BeSeTeZn [I$\bar{4}$m2]
functional: r2SCAN+D3(BJ)
unit cell volume: 712.9 Å³
number of formula units Z: 8
volume per atom: 22.28 Å³